Q: What does r²SCAN+U+rVV10 shifted to the HSE06 gap give for α-FeSO3·3H2O?
A: The refractive index at 589 nm in a direction 27° from the a axis is 1.66, the n (λ = 589 nm, E at 42° to c) is 1.68 and the index of refraction along b at a wavelength of 589 nm is 1.68.

Q: What does r²SCAN+rVV10 shifted to the HSE06 gap give for Rb2AgSrCl5 [Cmc21]?
A: The RI at 589 nm (along a) is 1.71, the index of refraction along b at a wavelength of 589 nm is 1.69 and the refractive index for 589 nm light polarised parallel to the c-axis is 1.69.

Q: What does r²SCAN+rVV10 shifted to the HSE06 gap give for K3TlBr4 [I4/mmm]?
A: The no(589 nm) is 1.85 and the refractive index for 589 nm light polarised parallel to the c-axis is 1.81.

Task: estimate the r²SCAN shifted to the HSE06 gap result for Na3LiTi2O6 [C2/m].
Answer: n(589 nm, E ⊥ ab) 1.93, index of refraction along b at a wavelength of 589 nm 2.07 and RI at 589 nm (along a) 2.08